Computed values

Crystal & Space group & Case & Functional & Remark & me* [m_0] \\
\hline
C13H6F3I2N & P2_12_12_1 & at p = 4 GPa & r2SCAN+D3(BJ) & doubtful: the cell isn't fully relaxed & 3.27 \\
Al2Se2Te & I41md & - & HSE06 & - & 0.41 \\
Mg5TeSe4 & Immm & - & mTASK & - & 0.35 \\
Gd7CoI12 & P1 & - & r2SCAN+rVV10 & - & 34.00 \\
Ba2SrSn2O7 & I4/mmm & at p = 5 GPa & r²SCAN & - & 0.38 \\
YbAlAsO & Pmc2_1 & - & r²SCAN & - & 0.33 \\
CaMg5As4 & P-3m1 & - & GGA-PBEsol & - & 0.35 \\
BaSrScBiO6 & R3 & - & LAK & - & 0.61 \\
BaCdSnO4 & Pmc2_1 & - & GGA-PBEsol & - & 0.29 \\
BSi2As & I-42d & - & r2SCAN+SOC & doubtful: the gap is so narrow that the bands may be inverted & 0.29 \\
LiGaC4N4 & P-43m & - & AM05 & doubtful & 2.60 \\
CaTiW(PO4)3 & Cc & - & r2SCAN+U & - & 11.00 \\
MgAg2SnS4 & P-42m & - & GGA-PBEsol & - & 0.12 \\
SrZrWO6 & P312 & - & TASK & - & 3.02 \\
C6H4N6 & P21/c & - & r2SCAN+rVV10 & - & 5.70 \\
Cu2ZrCl6 & R3 & - & LDA & doubtful & 2.56 \\
BaAgF4 & C2/c & - & r²SCAN & - & 20.00 \\
K2VCl6 & Pnnm & - & r2SCAN+U+rVV10 & - & 2.30 \\
PaMoO5 & C2/c & - & r²SCAN & - & 4.40 \\
Ba2MgS2I2 & I4/mmm & - & GGA-PBEsol & - & 0.48 \\
Sr7ZrN6 & Pbcn & - & r²SCAN & - & 0.42 \\
MgZn3S3Te & P3m1 & strained +6.75% in shear between [0001] and [1-100] & LDA & - & 0.15 \\
CaIn6Te10 & C2 & - & r2SCAN+rVV10 & - & 0.60 \\
CsYBe2F8 & R32 & - & r²SCAN & - & 0.73 \\
As2S9 & C2221 & - & r2SCAN+rVV10, without spin-orbit coupling, over all directions & - & 0.96 \\
S8O & Pca21 & at 4 GPa & r2SCAN+D3(BJ) & - & 1.34 \\
Be2(BO3)F & R-3c & - & r²SCAN & - & 0.62 \\
K2AgLiTeSe & I212121 & - & BEEF-vdW & - & 0.19 \\
KAuUSe3 & Cmcm & - & r2SCAN+rVV10 & - & 3.00 \\
Ca7Ge2NbN9 & P2_1/m & - & r²SCAN & - & 0.87 \\
CsNaMg2Bi2 & P4mm & - & r2SCAN+rVV10 & - & 0.11 \\
V3IBr7 & Cm & - & r2SCAN+U+rVV10 & - & 6.40 \\